DFT results

compound  symmetry  case  functional  remark  result
alpha-FeP4  P21/c  Ge on P's site, site 4e at 0.07 0.72 0.86, in the growth that favours it most  r2SCAN with HSE06 band edges  -  formation energy at the VBM for charge state +1 1.38 eV; formation energy at the VBM for charge state 0 0.92 eV; formation energy at the VBM for charge state -1 1.74 eV
Sn$_2$ZnMgAs$_4$  #82  C$_\text{As}$ center, Δμ at the growth limit of lowest defect ΔH$_f$  r2SCAN+rVV10 with HSE06 band edges  -  formation energy at the VBM for charge state 0 3.18 eV; formation energy at the VBM for charge state -1 3.20 eV
BaSi$_2$O$_2$N$_2$  #60  vanadium-on-Si substitution, Δμ at the growth limit of lowest defect ΔH$_f$  r2SCAN with HSE06 band edges  -  formation energy at the VBM for charge state 0 1.85 eV; formation energy at the VBM for charge state -1 5.43 eV
Sr$_3$Ba$_2$As$_4$  #14  H$_\text{i}$ center, Δμ at the growth limit of lowest defect ΔH$_f$  r2SCAN+rVV10 with HSE06 band edges  further charges may be stable  formation energy at the VBM for charge state +1 0.26 eV; formation energy at the VBM for charge state -1 1.38 eV